Formula & Space group & Method & Remark & Magnetic moment per formula unit [μB] \\
\hline
InS & P63/mmc & HSE06+D3 & - & 0.00 \\
Zr$_{8}$C$_{3}$N$_{2}$ & C2/m & r2SCAN+rVV10 & - & 0.00 \\
Fe2NiIrPt & Cm & r2SCAN & - & 8.08 \\
BiTeSe & C2/m & r2SCAN & - & 0.00 \\
Al$_{3}$SiO$_{5}$N & P1 & r2SCAN & - & 0.00 \\
Sn$_{2}$MgY$_{3}$ & P2$_{1}$/m & r2SCAN & the magnetic order is undecided & 1.19 \\
LiNbO3-type nickel(II) titanate & - & mBJ & - & 0.00 \\
Co$_{2}$Ir & P$\bar{3}$m1 & PBEsol & not the ground state & 3.34 \\
FeBi2 & Pnnm & PBEsol & doubtful: it relaxed to a cell whose proportions differ from the given one's by over 8% & 1.14 \\
PtCrF$_{6}$ & P$\bar{1}$ & PBEsol & another spin order may be lower & 2.0 \\
TlCuThTe2Se & Cmcm & r2SCAN+rVV10 & - & 0.00 \\
InGa$_{3}$B$_{4}$O$_{12}$ & R$\bar{3}$ & r2SCAN+rVV10 & - & 0.00 \\
PtOsTb$_{7}$ & Cc & r2SCAN & 4f moments left out & 1.04 \\
MgCr2O4 & Cmc21 & LDA & - & 0.00 \\
Sr2TiReO6 & Fm-3m & r2SCAN+U & - & 0.00 \\
AlGa$_{2}$Mn$_{3}$ & Cmmm & r2SCAN & - & 0.00 \\
rock-salt RbBr & Fm-3m & r2SCAN & - & 0.00 \\
RuYO$_{3}$ & Pnma & r2SCAN & - & 0.00 \\
Sr2Ni3Sn5 & Ibam & r2SCAN & - & 0.00 \\
KBe$_{2}$(BO$_{3}$)F$_{2}$ (KBBF) & R$\bar{3}$c & r2SCAN+rVV10 & - & 0.00 \\
AlBiLuTe$_{3}$ & P$\bar{3}$m1 & r2SCAN+D4 & - & 0.00 \\
Lu$_{2}$LiS$_{4}$ & Fd$\bar{3}$m & r2SCAN & - & 0.00 \\
Li2InGaSi2Te2Se6 & P1 & r2SCAN+rVV10 & - & 0.00 \\
PbMg$_{4}$SrSb$_{2}$ & R$\bar{3}$m & r2SCAN & - & 0.00 \\
Ag2CdSiTeSe3 & P1 & HSE06 & - & 0.00 \\
ZnAuMn$_{2}$ & P4/mmm & revTPSS & not the ground state & 7.81 \\
Fe3Pd2 & I4/mmm & TPSS & - & 8.74 \\
Ti$_{4}$CdCu$_{3}$O$_{12}$ & Im$\bar{3}$ & r2SCAN+rVV10 & in its own antiferromagnetic order & 0.00 \\
PdIn & P6/mmm & r2SCAN+rVV10 & - & 0.00 \\
Bi$_{2}$LuSe$_{4}$Cl & C2/m & r2SCAN+D3 & - & 0.00 \\
MnWO4 & P2/c & HSE06 & - & 0.00 \\
Pt2ZnAl2Si & I-42d & r2SCAN & - & 0.00 \\